Q: What does r²SCAN with HSE06 band edges give for a Si_B center in Ba3(BO3)P [P63/mmc, no. 194] (in the growth that favours it most)?
A: The formation energy with Fermi level at valence band top (charge +1) is 1.21 eV, the formation energy with Fermi level at valence band top (charge 0) is 1.73 eV and the formation energy with Fermi level at valence band top (charge -1) is 2.83 eV.

Task: estimate the r2SCAN result for Tc5Ge3 [I4/mcm].
Answer: density 10.37 g/cm³, energy above competing phases 105 meV/atom, cohesive energy 5.40 eV/atom and states at Fermi level 0.92 per eV per atom

Task: estimate the r2SCAN result for Al8Ta6O27F [P1].
Answer: formation energy -3.16 eV per atom

Task: estimate the r2SCAN result for CaLaPuN3 [P21/m, no. 11].
Answer: energy above hull 26 meV/atom, cohesive energy 5.39 eV/atom, density 7.87 g/cm³ and formation energy with spin-orbit coupling -1.453 eV/atom